PBEsol+U gives Sc₂Ir₃PdSi₄ (P4̄m2) a volume of the unit cell of 157.3 Å³, a number of formula units Z of 1 and a volume per atom of 15.73 Å³.
PBEsol predicts that GaBP₂ (P3m1) has a cell volume (Z = 1) of 62.25 Å³ and a volume per atom of 15.56 Å³.
PBEsol predicts that HfNbW₂Mo₄ (P4/mmm) has a unit cell volume (8 atoms) of 128.9 Å³ and a volume per atom of 16.11 Å³.
SevenNet-0 (machine-learned potential) gives iron distannide (Fmmm) a cell volume V (Z = 8) of 446.8 Å³.
PBEsol predicts that Mo₃Ni (Pm3̄m) has a unit cell volume of 56.00 Å³, a number of atoms in the cell of 4 and a volume per atom of 14.00 Å³.
PBEsol predicts that rutile-type zirconium(IV) oxide (P4₂/mnm) has a unit cell volume of 76.29 Å³ and a number of formula units Z of 2.
HSE06 gives Ga₂AlBSb₄ (P3m1) a volume of the conventional unit cell of 209.4 Å³ and a number of atoms in the cell of 8.
PET-OMAD-S (machine-learned potential) gives Zn₂InBi₂ (I4/mmm) a unit-cell volume of 251.5 Å³ and a number of atoms in the cell of 10.